K2CdO2 (space group Pbcn), K-on-Cd antisite / r2SCAN with HSE06 band edges (remark: further charges may be stable) / (0/-1) charge transition level above the VBM 1.29 eV / (0/-1) charge transition level below the CBM 1.44 eV